r²SCAN gives MnCuAl in P4/nmm a lowest ω_opt(Γ) (< 0 if imaginary) of 144.8 1/cm.
HSE06 gives GaVO4 in P2/c a lowest ω_opt(Γ) (< 0 if imaginary) of 97.46 1/cm.
r²SCAN with HSE06 band edges gives C incorporated on the O sublattice in AlNOZn in Pmc2_1, orthorhombic an unpaired electron number in the q = +1 state of 3, an unpaired electron number in the q = 0 state of 2, an unpaired electron number in the q = -1 state of 1 and an unpaired electron number in the q = -2 state of 0.00.
r²SCAN+rVV10 predicts that CdCl6RbY in P-31c, trigonal has an in-plane electron effective mass m*ab of 0.78 m₀ and a c-axis electron effective mass of 5.1 m₀.
r²SCAN predicts that Ca8In2Rh in C2/m, monoclinic (remark: metallic, and in good metals electrons carry most of the heat) has a bulk-to-shear modulus ratio of 2.08, a P-wave velocity VP of 3.89 km s⁻¹, a shear wave velocity of 2.11 km s⁻¹, a mean sound speed of 2.35 km s⁻¹, a Debye temperature of 222 K and a minimum lattice thermal conductivity of 0.45 W/m·K.
r²SCAN+rVV10 gives A15 Cr3Si (110) on top of C15 YPt2 (110) an ideal work of separation (W_sep) of 4.29 J/m², a minimum distance across the interface d_min of 2.42 angstrom and a work function of Cr3Si minus that of YPt2 of -0.16 eV.
PET-OMat-S (machine-learned potential) gives Ba2Sr2Zn in P4/mmm, tetragonal an elastic stiffness coefficient c44 of 5.96 GPa, a ν_VRH of 0.293, a longitudinal sound velocity vl (polycrystalline) of 2.546 km s⁻¹, a polycrystalline transverse sound velocity of 1.377 km s⁻¹ and a ΘD (elastic) of 121.9 K.
r²SCAN predicts that AlCuHfPd in F-43m, cubic has a mean ε2 over 800–2500 nm (interband only, no Drude term) of 27.
DD-RSH-CAM gives a Cl antisite on the N site in CClLaN2 in P2_1/m, monoclinic (reduced coordinates (0.12, 0.25, 0.88), position 2e) an ε(2-/0) − Ev of 4.45 eV, an Ec − ε(2-/0) of 1.11 eV, an ε(4-/2-) − Ev of 4.79 eV and an Ec − ε(4-/2-) of 0.77 eV.
r²SCAN predicts that AgZn3 in Pmm2, orthorhombic has a spectral reflectance R(λ) at 450 nm of 75 %, a spectral reflectance R(λ) at 550 nm of 69 %, a spectral reflectance R(λ) at 633 nm of 63 % and a spectral reflectance R(λ) at 650 nm of 62 %.
strained cells' stresses (r²SCAN) predicts that KSi in I41/acd has an input longitudinal modulus for the AMSET calculation of 34 GPa.
TM gives Mg2Si in Fm-3m, cubic (under biaxial strain of +1% in the (111) plane) an energy relative to the unstrained structure of 1.779 meV atom⁻¹ and an average in-plane stress (tensile positive) of 1.366 GPa.
r²SCAN+rVV10 gives KCuTe in P63/mmc (at 300 K) an a-axis lattice thermal conductivity of a single 100 nm grain of 2.8 W/m·K, a lattice contribution to the thermal conductivity along b within one grain of size 100 nm of 2.8 W/m·K and a phonon thermal conductivity in the c direction inside one 100 nm grain of 0.83 W/m·K.
r²SCAN with HSE06 band edges gives Sm on Ca's site in CaMg3SiN4 in I41/a (remark: further charges may be stable; 4f levels left out) an ε(0/+) − Ev of 3.18 eV and an Ec − ε(0/+) of 0.53 eV.
r²SCAN predicts that a (001)-oriented surface of CDyFe2Si in Cmcm, orthorhombic (terminated by DySi over Fe and, on the other side, terminated by Fe over C) has an average surface energy of 2.44 J/m² and an average tensile surface stress (τ11 + τ22)/2 of 1.1 N/m.
r²SCAN gives EuGe2Li2Mg2 in R-3m, rhombohedral a μ0M of 0.56 T and a P(EF) of 95 %.
r²SCAN+rVV10 gives P42/mnm MoO2(100) on R-3m CaGa2As2(10-14) a minimum distance across the interface d_min of 1.97 angstrom and an interface dipole (ID) of 2.36 eV.
r²SCAN predicts that CuGe2Hf in P4/nmm, tetragonal has an unscreened Drude plasma energy of 4.88 eV, a lowest of the three principal unscreened plasma energies of 3.79 eV, a lowest plasmon energy of 18.38 eV, a solar absorptivity of the opaque material of 41 %, a VLT (10 nm film) of 20 % and a hyperbolic bandwidth of 0.00 eV.
r²SCAN+rVV10 with HSE06 band edges gives the tetragonal TaO2 (100)/hexagonal Si3N4 (10-10) contact (remark: this method failed a lab check: a barrier's change between two metals on one substrate) a Schottky barrier height for electrons of 3.25 eV and a Schottky barrier height for holes of 2.54 eV.
r²SCAN predicts that Mn3Pd12Zr in P4/mmm, tetragonal has a largest spin magnetic moment in an atom-centered sphere of 4.21 μ_B.
r²SCAN gives B2Ir5Mg2P in P4/mbm, tetragonal a ħω_p of 4.17 eV, an rms Fermi velocity ⟨v_F²⟩^(1/2) of 5.42 ×10⁵ m/s, a ρλ of 17.0 ×10⁻¹⁶ Ω m², a ħω_p,min of 3.30 eV, a ħω_p (max) of 5.52 eV and an electrical resistivity times electron mean free path (ρ·λ) for transport along the best axis of 10.1 ×10⁻¹⁶ Ω m².
r²SCAN predicts that Hf3N6Sc2Zr in C2/m, monoclinic has a Sc 3d electron count per atom (filled states) of 1.6, a centroid of the occupied Sc 3d PDOS (EF = 0) of -4.18 eV, a Hf 5d electron count per atom (filled states) of 2.3, a centroid of the occupied Hf 5d PDOS (EF = 0) of -4.81 eV, a Zr 4d electron count per atom (filled states) of 2.5 and a centroid of the occupied Zr 4d PDOS (EF = 0) of -4.22 eV.
r²SCAN predicts that Eu2O4Sn in Pbam, orthorhombic has an incompressibility of 122 GPa.
r²SCAN predicts that F3LiZn in R3c, rhombohedral has a magnitude of the Zn quadrupole coupling constant of 2.83 MHz, a highest Zn NQR frequency of 0.850 MHz, an electric field gradient (EFG) Vzz at fluorine nuclei of 6.77 ×10²¹ V/m² and an asymmetry parameter of the electric field gradient at F of 0.37.